Task: estimate the GGA-PBEsol result for α-Bi2O3.
Answer: unit cell volume 325.4 Å³, number of formula units Z 4 and volume per atom 16.27 Å³

Q: What does r2SCAN+rVV10 give for Y3Bi in P42/n, No. 86?
A: The unit cell volume (Z = 8) is 987.8 Å³ and the volume per atom is 30.87 Å³.

Task: estimate the TM result for Ca2Rh3As in R-3m.
Answer: unit cell volume (hexagonal axes, 18 atoms) 313.1 Å³

Task: estimate the HSE06 result for Ga2Te3 in Imm2, No. 44.
Answer: unit cell volume (Z = 2) 320.2 Å³

Task: estimate the GGA-PBEsol result for AgAu5P in P4/mmm, No. 123.
Answer: unit cell volume (7 atoms) 121.0 Å³ and volume per atom 17.28 Å³

Task: estimate the r2SCAN+rVV10 result for Lu3SeSF5 in P63mc, No. 186.
Answer: unit cell volume (20 atoms) 283.2 Å³

Q: What does r²SCAN give for Ga5N2Sb3 in Cm, No. 8?
A: The unit cell volume is 411.4 Å³ and the number of atoms in the cell is 20.

Q: What does r2SCAN+rVV10 give for Cs2TlBiF6 in R-3, No. 148?
A: The unit cell volume (hexagonal axes, 30 atoms) is 673.8 Å³.

Q: What does AM05 give for antifluorite K2S?
A: The unit cell volume (12 atoms) is 406.4 Å³.

Q: What does r²SCAN give for Li3BaHoO4 in Pnma?
A: The unit cell volume (Z = 4) is 439.6 Å³.

Task: estimate the GGA-PBEsol result for Zn4SSe2Te in P3m1, No. 156.
Answer: unit cell volume 183.1 Å³ and number of formula units Z 1

Task: estimate the GGA-PBEsol result for Ti2RuCu in P4mm, No. 99.
Answer: unit cell volume 56.26 Å³, number of formula units Z 1 and volume per atom 14.07 Å³

Q: What does rVV10 give for In2Ga4P3Sb3 in P3m1?
A: The unit cell volume is 331.8 Å³ and the number of formula units Z is 1.

Task: estimate the r2SCAN+rVV10 result for rutile VO2.
Answer: unit cell volume 58.19 Å³ and number of atoms in the cell 6

Q: What does GGA-PBEsol give for ZrSi2CGe2 in Imm2, No. 44?
A: The unit cell volume is 221.4 Å³ and the number of formula units Z is 2.

Q: What does HSE06 give for CaZr(AsO4)2 in I-4m2, No. 119?
A: The unit cell volume (Z = 2) is 296.4 Å³.

Q: What does HSE06 give for VW7Mo4Pd4 in I4mm?
A: The unit cell volume is 487.1 Å³ and the number of formula units Z is 2.

Task: estimate the r2SCAN-L result for CaTlO6I in P312, No. 149.
Answer: unit cell volume 127.6 Å³ and number of formula units Z 1

Q: What does GGA-PBEsol give for MoFe2Al in Fm-3m (remark: not the ground state)?
A: The unit cell volume (Z = 4) is 193.2 Å³ and the volume per atom is 12.08 Å³.

Q: What does r2SCAN+rVV10 give for Rb2YHfO3N in Cmce?
A: The unit cell volume (64 atoms) is 1028 Å³.

Q: What does r²SCAN give for Zn2GeO4 in I-42m, No. 121?
A: The unit cell volume is 183.1 Å³ and the number of atoms in the cell is 14.

Q: What does GGA-PBEsol give for Ga4Al4P5As3 in P3m1, No. 156?
A: The unit cell volume is 339.3 Å³ and the number of formula units Z is 1.

Q: What does r²SCAN give for SrAl2Si2 in P-3m1, No. 164?
A: The unit cell volume (Z = 1) is 113.2 Å³.

Task: estimate the r²SCAN result for La5PbSiO12 in C2, No. 5.
Answer: unit cell volume (38 atoms) 586.0 Å³